First-principles data

Crystal  Space group  System  Functional  Remark  Result
Al2PAs  P-6m2  Si_As, 1 out of 9  r2SCAN meta-GGA  -  DOS near EF (about ±0.4 eV) 0.204 states/eV per atom
Rb3UNp2S6  C2/m  -  r²SCAN+rVV10  -  net magnetization 0.9 μ_B/atom
WMoO6  -  2D sheet, biaxial strain ε∥ = +1%  DFT (PBEsol)  doubtful  E_vac − E_VBM 8.9 eV
CsMoBr6  R-3m  -  HSEsol  -  net magnetization 0.1 μ_B/atom
InGaAs2 (100) (P-4m2) [zincblende (110)]/InP (110) (F-43m) interface  -  -  r²SCAN+rVV10 with HSE06 band edges  -  valence band offset (InGaAs2 relative to InP) 0.520 eV; conduction band offset (InGaAs2 relative to InP) -0.303 eV
ZrPdSb  Pnma  -  r2SCAN meta-GGA  -  net magnetization 0.0 μ_B/atom
Mg2Ta2O7  P-1  -  r2SCAN meta-GGA  -  electron effective mass 1.80 m_0
Li3Cu4SnO8  C2/m  -  r2SCAN meta-GGA  -  average volume of lithium atoms by Bader partitioning 3.1 Å3; average volume of copper atoms by Bader partitioning 9.2 Å3; average volume of tin atoms by Bader partitioning 9.4 Å3; average volume of oxygen atoms by Bader partitioning 12.5 Å3
Hf3Zr3GaBi2  P-62m  -  r2SCAN meta-GGA  -  interband ε2 at 3 eV 14; interband ε2 at 5 eV 8.7
KFe(HSO4)(SO4)·2H2O  P1  -  r²SCAN+U  -  saturation magnetization 0.22 T
Sc3Co2NiSn3  P-62m  -  r2SCAN meta-GGA  metallic, and in good metals electrons carry most of the heat  Pugh's ratio B/G 1.76; longitudinal speed of sound 5.24 km/s; transverse sound velocity 2.98 km/s; average sound velocity 3.31 km/s; Debye temperature (ΘD) 380 K; minimum lattice thermal conductivity κ_min 0.93 W/(m·K)
NaMn2Cr3S8  R3m  -  r2SCAN meta-GGA  -  average volume of sodium atoms by Bader partitioning 8.8 Å3; average volume of manganese atoms by Bader partitioning 12.1 Å3; average volume of chromium atoms by Bader partitioning 9.9 Å3; average volume of sulfur atoms by Bader partitioning 25.4 Å3